At the r²SCAN+rVV10 level, Tl2TiO3 in Cmcm shows a formation energy from the elements of -2.0 eV per atom.